Simulation summary

Within DFT (PBEsol), a slab cut parallel to the (10-10) plane of AlGa2Zr6 (about 13 Å thick (on the ordered crystal's own axes), with In for the outermost Ga) is found to have a calculated band gap of 0.00 eV.
BaAg2SiTe2Se2 [C2] was studied in r²SCAN+rVV10, where its calculated band gap equals 0.49 eV.